HSE06 predicts that orthorhombic Ti₂TeO₆ (No. 60) has an electronic part of the relative permittivity (εel) of 5.35, a min ω_opt(Γ) of 44 cm⁻¹ and a maximum zone-center phonon frequency with LO-TO splitting of 885 cm⁻¹. B3LYP predicts that tetragonal BeMgGe₂P₄ (No. 82) has an electronic part of the relative permittivity (εel) of 8.72, a min ω_opt(Γ) of 134 cm⁻¹ and a maximum zone-center phonon frequency with LO-TO splitting of 519 cm⁻¹. r²SCAN gives monoclinic Y₂BaSi₃O₁₀ (No. 11) an electronic part of the relative permittivity (εel) of 3.05, an ε_ionic of 6.97, a refractive index of 1.75, a refractive index anisotropy (Δn) of 0.026, a below-gap reflectance of 0.074 and an αe of 21.1 Å³ per formula unit. r2SCAN and r2SCAN+rVV10 gives monoclinic Mg₂Ba₂P₃ (No. 12) an electronic part of the relative permittivity (εel) of 8.12, an ε_ionic of 8.39, a refractive index of 2.85, a refractive index anisotropy (Δn) of 0.052, a below-gap reflectance of 0.231 and an αe of 31.0 Å³ per formula unit. HSE06 gives trigonal Dy₂O₂CN₂ (No. 164) an electronic part of the relative permittivity (εel) of 3.69, a refractive index of 1.92, a refractive index anisotropy (Δn) of 0.289, a below-gap reflectance of 0.099 and an αe of 10.9 Å³ per formula unit. HSE06 gives Cs2PtC2 (P-3m1) an electronic part of the relative permittivity (εel) of 5.26, a refractive index of 2.29, a refractive index anisotropy (Δn) of 1.080, a below-gap reflectance of 0.154 and an αe of 20.5 Å³ per formula unit. r²SCAN gives SrF2 (Fm-3m) (remark: a coarse k-mesh leaves it low) a dielectric constant ε(∞) of 2.2. As measured, it has an electronic permittivity of 2.08 (fluorite). HSE06 gives cubic FeK₃F₆ (No. 225) an electronic part of the relative permittivity (εel) of 1.99, a refractive index of 1.41, a refractive index anisotropy (Δn) of 0.000, a below-gap reflectance of 0.029 and an αe of 10.1 Å³ per formula unit. Experiment gives FeK3F6 (phase not stated) a refractive index of 1.416 (at 589 nm). r2SCAN and r2SCAN+rVV10 predicts that BiIn3S6 (P21/m) has an electronic part of the relative permittivity (εel) of 8.40, an ε_ionic of 35.0, a refractive index of 2.90, a refractive index anisotropy (Δn) of 0.374, a below-gap reflectance of 0.237 and an αe of 39.2 Å³ per formula unit. HSE06 predicts that trigonal ReNa₃O₅ (No. 152) has an electronic part of the relative permittivity (εel) of 2.90, a refractive index of 1.70, a refractive index anisotropy (Δn) of 0.012, a below-gap reflectance of 0.068 and an αe of 10.9 Å³ per formula unit. HSE06 predicts that tetragonal Ga₂MgS₄ (No. 82) has an electronic part of the relative permittivity (εel) of 4.69, a refractive index of 2.17, a refractive index anisotropy (Δn) of 0.047, a below-gap reflectance of 0.136 and an αe of 20.5 Å³ per formula unit. HSE06 gives KFe2Se3 (Cmcm) an electronic part of the relative permittivity (εel) of 6.12, a refractive index of 2.47, a refractive index anisotropy (Δn) of 0.589, a below-gap reflectance of 0.180 and an αe of 23.5 Å³ per formula unit. r²SCAN predicts that tetragonal Sr₄LiSi₄N₈F (No. 104) has an electronic part of the relative permittivity (εel) of 4.21, an ε_ionic of 7.78, a refractive index of 2.05, a refractive index anisotropy (Δn) of 0.012, a below-gap reflectance of 0.119 and an αe of 29.5 Å³ per formula unit. r²SCAN predicts that double perovskite TaYSr₂O₆ has an electronic part of the relative permittivity (εel) of 4.04, a min ω_opt(Γ) of 87 cm⁻¹ and a maximum zone-center phonon frequency with LO-TO splitting of 800 cm⁻¹. HSE06 predicts that rhombohedral MgBiO₃ (No. 146) has an electronic part of the relative permittivity (εel) of 4.70, a refractive index of 2.17, a refractive index anisotropy (Δn) of 0.140, a below-gap reflectance of 0.136 and an αe of 8.31 Å³ per formula unit. HSE06 gives rhombohedral Ti₄YLa₃O₁₄ (No. 166) an electronic part of the relative permittivity (εel) of 5.00, a refractive index of 2.24, a refractive index anisotropy (Δn) of 0.001, a below-gap reflectance of 0.146 and an αe of 37.8 Å³ per formula unit. PBEsol+U, on the structure from r2SCAN predicts that orthorhombic Mo₄Gd₄O₁₁ (No. 55) has an electronic part of the relative permittivity (εel) of 8.56. r2SCAN and r2SCAN+rVV10 predicts that Ag3TaSe2S2 (Cmm2) has an electronic part of the relative permittivity (εel) of 4.89, an ε_ionic of 0.36, a refractive index of 2.21, a refractive index anisotropy (Δn) of 0.031, a below-gap reflectance of 0.142 and an αe of 30.3 Å³ per formula unit. HSE06 predicts that orthorhombic Ba₄TeSe₃ (No. 47) has an electronic part of the relative permittivity (εel) of 4.83, a refractive index of 2.20, a refractive index anisotropy (Δn) of 0.002, a below-gap reflectance of 0.140 and an αe of 40.6 Å³ per formula unit. r2SCAN+U and PBEsol+U predicts that monoclinic CoZn₂TeO₆ (No. 15) has an electronic part of the relative permittivity (εel) of 4.57, an ε_ionic of 6.46, a refractive index of 2.14, a refractive index anisotropy (Δn) of 0.110, a below-gap reflectance of 0.131 and an αe of 14.9 Å³ per formula unit. r2SCAN and r2SCAN+rVV10 gives orthorhombic Ni₃Cs₂Se₄ (No. 69) an electronic part of the relative permittivity (εel) of 7.04, an ε_ionic of 2.03, a refractive index of 2.65, a refractive index anisotropy (Δn) of 0.671, a below-gap reflectance of 0.205 and an αe of 37.3 Å³ per formula unit. HSE06 predicts that PbCl2-type BaBrCl (Pnma) has an electronic part of the relative permittivity (εel) of 3.14, a refractive index of 1.77, a refractive index anisotropy (Δn) of 0.008, a below-gap reflectance of 0.078 and an αe of 9.64 Å³ per formula unit. HSE06 predicts that tetragonal RuCu₂O₅ (No. 99) has an electronic part of the relative permittivity (εel) of 3.26, a refractive index of 1.81, a refractive index anisotropy (Δn) of 0.327, a below-gap reflectance of 0.082 and an αe of 14.4 Å³ per formula unit. HSE06 gives rhombohedral MoBi₆O₁₂ (No. 148) an electronic part of the relative permittivity (εel) of 6.07, a refractive index of 2.46, a refractive index anisotropy (Δn) of 0.016, a below-gap reflectance of 0.179 and an αe of 43.9 Å³ per formula unit. HSE06 predicts that orthorhombic CrMg₃N₄ (No. 31) has an electronic part of the relative permittivity (εel) of 5.11, a refractive index of 2.26, a refractive index anisotropy (Δn) of 0.081, a below-gap reflectance of 0.149 and an αe of 13.2 Å³ per formula unit. HSE06 predicts that monoclinic Hf₂CsBr₉ (No. 13) has an electronic part of the relative permittivity (εel) of 3.45, a refractive index of 1.86, a refractive index anisotropy (Δn) of 0.046, a below-gap reflectance of 0.090 and an αe of 42.5 Å³ per formula unit. HSE06 gives monoclinic Zn₂MgO₃ (No. 9) an electronic part of the relative permittivity (εel) of 3.39, a refractive index of 1.84, a refractive index anisotropy (Δn) of 0.007, a below-gap reflectance of 0.088 and an αe of 7.50 Å³ per formula unit. HSE06 predicts that triclinic CAs₂O₅ (No. 1) has an electronic part of the relative permittivity (εel) of 3.17, a refractive index of 1.78, a refractive index anisotropy (Δn) of 0.203, a below-gap reflectance of 0.079 and an αe of 11.2 Å³ per formula unit. r²SCAN gives monoclinic Ga₂BaSi₂O₈ (No. 15) an electronic part of the relative permittivity (εel) of 2.70, an ε_ionic of 5.23, a refractive index of 1.64, a refractive index anisotropy (Δn) of 0.016, a below-gap reflectance of 0.059 and an αe of 16.6 Å³ per formula unit. r2SCAN+U+rVV10 and HSE06 gives tetragonal WFeO₄Cl (No. 129) (remark: has imaginary modes) an electronic part of the relative permittivity (εel) of 3.89, an ε_ionic of 6.26, a refractive index of 1.97, a refractive index anisotropy (Δn) of 0.008, a below-gap reflectance of 0.107 and an αe of 13.4 Å³ per formula unit. HSE06 predicts that cubic Be₅Pt (No. 216) has an electronic part of the relative permittivity (εel) of 18.1, a refractive index of 4.26, a refractive index anisotropy (Δn) of 0.000, a below-gap reflectance of 0.384 and an αe of 10.8 Å³ per formula unit. r²SCAN predicts that rhombohedral IrAlF₆ (No. 148) has an electronic part of the relative permittivity (εel) of 2.58, an ε_ionic of 2.06, a refractive index of 1.61, a refractive index anisotropy (Δn) of 0.024, a below-gap reflectance of 0.054 and an αe of 7.43 Å³ per formula unit.